With DFT (PBEsol), we obtain for rhombohedral Al₃GaAs₄ (R3m) a unit-cell volume (hexagonal axes, 24 atoms) of 548.9 Å³.

Calculations on tetragonal Bi₂TbO₄I (P4/mmm) with DFT (r2SCAN) yield a unit cell volume of 148.6 Å³, a number of atoms in the cell of 8 and a volume per atom of 18.58 Å³.

Calculations on MnCoRh2Al4 (I4mm) with MACE-MPA-0 (machine-learned potential) yield a cell volume V of 415.3 Å³, a number of atoms in the cell of 32 and a volume per atom of 12.98 Å³.

With r²SCANh, we obtain for tetragonal In₂CdGeN₄ (I4̄2m) a unit cell volume (16 atoms) of 226.9 Å³ and a volume per atom of 14.18 Å³.

Calculations on orthorhombic Al₂Ni₃ (Fdd2) with DFT (PBEsol) yield a unit-cell volume of 460.7 Å³ and a number of formula units Z of 8.

With MS2, we obtain for tetragonal As₂O₂Se (I4/mmm) a cell volume V (Z = 2) of 139.7 Å³.

Calculations on triclinic Cd₄Rb₃CsO₂Se₄ (P1) with DFT (r2SCAN) yield a cell volume of 392.9 Å³ and a number of formula units Z of 1.

Calculations on orthorhombic W₂TaTi (Pmmm) with DFT (PBEsol) yield a volume of the unit cell of 64.22 Å³ and a number of atoms in the cell of 4.